Simulation summary

compound & symmetry & method & result \\
\hline
LaTiSi & P4/nmm, no. 129 & r2SCAN & electrons per atom (filled shells, Si 3p) 3.2; band centre from the Fermi level (filled shells, Si 3p) -2.14 eV \\
TiNb$_6$Mo$_3$ & P2$_1$/m, no. 11 & r2SCAN & electrons per atom (filled shells, Ti 3d) 2.8; band centre from the Fermi level (filled shells, Ti 3d) -1.23 eV; electrons per atom (filled shells, Nb 4d) 4.2; band centre from the Fermi level (filled shells, Nb 4d) -1.88 eV; electrons per atom (filled shells, Mo 4d) 5.3; band centre from the Fermi level (filled shells, Mo 4d) -1.97 eV \\
SrGa$_3$Al$_9$O$_{19}$ & P6$_3$/mmc, no. 194 & r2SCAN & electrons per atom (filled shells, O 2p) 5.1; band centre from the valence band top (filled shells, O 2p) -2.98 eV \\
Ag$_2$SbTe$_2$ & P$\bar{1}$, no. 2 & r2SCAN+rVV10 & electrons per atom (filled shells, Te 5s) 1.9; band centre from the Fermi level (filled shells, Te 5s) -11.53 eV; electrons per atom (filled shells, Te 5p) 4.5; band centre from the Fermi level (filled shells, Te 5p) -2.98 eV \\
CaSn$_7$ & Fm$\bar{3}$m, no. 225 & r2SCAN & electrons per atom (filled shells, Sn 5s) 1.7; band centre from the Fermi level (filled shells, Sn 5s) -6.68 eV; electrons per atom (filled shells, Sn 5p) 2.4; band centre from the Fermi level (filled shells, Sn 5p) -3.18 eV \\
BiIn$_3$Te$_4$ & Immm, no. 71 & r2SCAN+rVV10 & electrons per atom (filled shells, Bi 6s) 1.9; band centre from the Fermi level (filled shells, Bi 6s) -11.16 eV; electrons per atom (filled shells, Bi 6p) 2.7; band centre from the Fermi level (filled shells, Bi 6p) -3.60 eV; electrons per atom (filled shells, In 5s) 1.5; band centre from the Fermi level (filled shells, In 5s) -4.57 eV \\
Ag2ScInS4 & I-4 & r2SCAN & electrons per atom (filled shells, S 3p) 4.8; band centre from the valence band top (filled shells, S 3p) -2.47 eV \\
C$_6$H$_{14}$CuN$_8$O$_{10}$ & P$\bar{1}$, no. 2 & r2SCAN+rVV10 & electrons per atom (filled shells, Cu 3d) 9.2; band centre from the valence band top (filled shells, Cu 3d) -2.15 eV; electrons per atom (filled shells, C 2p) 2.1; band centre from the valence band top (filled shells, C 2p) -6.34 eV; electrons per atom (filled shells, O 2p) 4.6; band centre from the valence band top (filled shells, O 2p) -3.86 eV \\
C$_5$H$_9$AuBr$_3$N & Pnma, no. 62 & r2SCAN+rVV10 & electrons per atom (filled shells, C 2p) 3.0; band centre from the valence band top (filled shells, C 2p) -4.32 eV; electrons per atom (filled shells, Br 4p) 5.4; band centre from the valence band top (filled shells, Br 4p) -1.17 eV \\
Cs2Be3Se4 & Ibam & r2SCAN & electrons per atom (filled shells, Cs 5p) 5.9; band centre from the valence band top (filled shells, Cs 5p) -8.25 eV; electrons per atom (filled shells, Se 4p) 4.7; band centre from the valence band top (filled shells, Se 4p) -1.83 eV \\
Ra$_2$CuGe$_2$O$_7$ & P$\bar{4}$2$_1$m, no. 113 & r2SCAN+U & electrons per atom (filled shells, O 2p) 5.2; band centre from the valence band top (filled shells, O 2p) -2.00 eV \\
MgMn$_2$Ge$_4$O$_{12}$ & C2, no. 5 & r2SCAN+U & electrons per atom (filled shells, Mn 3d) 4.9; band centre from the valence band top (filled shells, Mn 3d) -3.66 eV; electrons per atom (filled shells, Ge 4s) 0.5; band centre from the valence band top (filled shells, Ge 4s) -8.48 eV; electrons per atom (filled shells, Ge 4p) 1.0; band centre from the valence band top (filled shells, Ge 4p) -5.28 eV \\
CsAg$_2$MnCl$_6$ & P$\bar{1}$, no. 2 & r2SCAN+U+rVV10 & electrons per atom (filled shells, Cs 5p) 6.0; band centre from the Fermi level (filled shells, Cs 5p) -7.31 eV; electrons per atom (filled shells, Ag 4d) 9.7; band centre from the Fermi level (filled shells, Ag 4d) -2.67 eV; electrons per atom (filled shells, Mn 3d) 5.2; band centre from the Fermi level (filled shells, Mn 3d) -3.00 eV \\
C$_{12}$H$_{10}$N$_2$NiO$_4$ & C2/c, no. 15 & r2SCAN+rVV10 & electrons per atom (filled shells, N 2p) 3.6; band centre from the valence band top (filled shells, N 2p) -5.43 eV; electrons per atom (filled shells, H 1s) 0.7; band centre from the valence band top (filled shells, H 1s) -6.78 eV; electrons per atom (filled shells, Ni 3d) 8.3; band centre from the valence band top (filled shells, Ni 3d) -1.42 eV \\
K2UMoO6 & I4/mmm & r2SCAN+U & electrons per atom (filled shells, Mo 4d) 3.7; band centre from the valence band top (filled shells, Mo 4d) -3.69 eV; electrons per atom (filled shells, O 2p) 4.7; band centre from the valence band top (filled shells, O 2p) -3.32 eV \\
Li2GdIO6 & R-3 & r2SCAN & electrons per atom (filled shells, Gd 5d) 1.1; band centre from the valence band top (filled shells, Gd 5d) -2.92 eV; electrons per atom (filled shells, Gd 4f) 7.1; band centre from the valence band top (filled shells, Gd 4f) -2.29 eV; electrons per atom (filled shells, I 5p) 1.4; band centre from the valence band top (filled shells, I 5p) -5.82 eV \\